DFT results

| crystal | space group | method | result |
|---|---|---|---|
| Li2RhO3 | C2/m | DFT (r2SCAN) | unit cell volume (24 atoms) 212.4 Å³ |
| C₃GaTi₄ | P6₃/mmc, no. 194 | DFT (PBEsol) | unit cell volume 186.5 Å³; number of formula units Z 2 |
| TiSiO4 | Pmn21 | MACE-MPA-0 (machine-learned potential) | unit-cell volume (12 atoms) 111.8 Å³ |
| Al₄GeLu₂SiZn₂ | Amm2, no. 38 | hybrid DFT (HSE06) | unit cell volume 361.5 Å³; number of formula units Z 2 |
| AgBa₂O₆W | C2/m, no. 12 | PET-OMat-S (machine-learned potential) | unit cell volume 308.0 Å³; number of atoms in the cell 20; volume per atom 15.40 Å³ |
| F₆MgTi | Fm3̄m, no. 225 | hybrid DFT (HSE06) | unit cell volume 455.7 Å³; number of atoms in the cell 32 |
| Au₈InZn₂ | C2/m, no. 12 | hybrid DFT (HSE06) | unit-cell volume (Z = 2) 381.0 Å³ |
| delafossite CuTaN2 | R-3m | r2SCAN+rVV10 | unit cell volume (hexagonal axes) 147.5 Å³; number of atoms in the cell 12 |
| CdGaLi | P6/mmm, no. 191 | DFT (r2SCAN) | cell volume V 113.9 Å³; number of formula units Z 2; volume per atom 18.99 Å³ |
| CaCoMg₁₄O₁₆ | Pmmm, no. 47 | r2SCAN+U | conventional cell volume 308.8 Å³; number of atoms in the cell 32; volume per atom 9.650 Å³ |
| C12H12Cl4N2O4 | C2/c | r2SCAN+rVV10 | conventional cell volume (136 atoms) 1431 Å³ |
| NbSiAs | P4/nmm | BLYP | conventional cell volume 103.8 Å³; number of formula units Z 2; volume per atom 17.29 Å³ |
| LaMg₃N₃ | P3̄1m, no. 162 | DFT (r2SCAN) | volume of the unit cell (Z = 2) 205.2 Å³; volume per atom 14.66 Å³ |
| CrMoO₆V₂ | R3, no. 146 | r2SCAN+U | unit-cell volume (hexagonal axes, Z = 3) 314.7 Å³ |
| AlCuNi | P3m1, no. 156 | MACE-MPA-0 (machine-learned potential) | unit-cell volume 37.30 Å³; number of formula units Z 1; volume per atom 12.43 Å³ |
| Zr3Ni4Si4 | Immm | DFT (r2SCAN) | cell volume (22 atoms) 311.3 Å³ |
| Cl₆CuK₂Mn | Cmc2₁, no. 36 | r2SCAN+U+rVV10 | unit cell volume 928.8 Å³; number of formula units Z 4 |
| Hf₃Ni₄Si₂ | P6̄2m, no. 189 | DFT (r2SCAN) | conventional cell volume 129.1 Å³; number of atoms in the cell 9; volume per atom 14.34 Å³ |
| Rb2NaAs | Cmcm | hybrid DFT (HSE06) | unit cell volume (16 atoms) 614.4 Å³ |
| CuIn₂Pt₃ | P6/mmm, no. 191 | DFT (r2SCAN) | unit cell volume 116.6 Å³; number of atoms in the cell 6 |
| HfVW2N2 | Amm2 | hybrid DFT (HSE06) | cell volume 149.2 Å³; number of atoms in the cell 12 |
| V3C2 | P4/mbm | DFT (PBEsol) | unit cell volume 90.36 Å³; number of atoms in the cell 10; volume per atom 9.036 Å³ |
| AlN₇Sc₄Y₂ | R3m, no. 160 | DFT (PBE) | unit cell volume (hexagonal axes, Z = 3) 503.8 Å³ |
| ClCoLiS | I2₁2₁2₁, no. 24 | DFT (r2SCAN) | unit cell volume (Z = 4) 321.4 Å³ |
| Cd3BeSe4 | P-43m | r2SCAN+rVV10 | volume of the unit cell (Z = 1) 200.9 Å³ |
| Mg4CdSe5 | R3m | PET-MAD-S 1.6 (machine-learned potential) | conventional cell volume (hexagonal axes, 30 atoms) 806.0 Å³ |
| AgBF₆ | P1̄, no. 2 | r2SCAN+rVV10 | volume of the unit cell (16 atoms) 195.8 Å³; volume per atom 12.24 Å³ |
| face-centered cubic Cu | - | DFT (r2SCAN) | conventional cell volume (4 atoms) 46.21 Å³; volume per atom 11.55 Å³ |
| Ce4UO10 | I4/m | r2SCAN+U | volume of the conventional unit cell (30 atoms) 405.3 Å³ |
| FeGa₂Ni₉ | P4/mmm, no. 123 | DFT (r2SCAN) | unit cell volume (Z = 1) 132.1 Å³ |
| Pt8Li | I4/mmm | DFT (r2SCAN) | conventional cell volume (Z = 2) 266.8 Å³ |
| In2AlGa3N6 | P1 | DFT (PBEsol) | conventional cell volume 148.9 Å³; number of atoms in the cell 12 |